Compound, Symmetry, Case, Method, Calculated paramagnetic-state gap in the dynamical mean-field theory calculation of optical properties [eV], 250 nm optical reflectivity within DMFT [%], T_vis of a 10 nm metal film from DMFT [%]
Co2AlSi, "Fm-3m, cubic", "double counting: fixed, kelvin: 600, wavelength: 250", r²SCAN+DMFT at 600 K with a fixed double counting, 0.0, 38, 36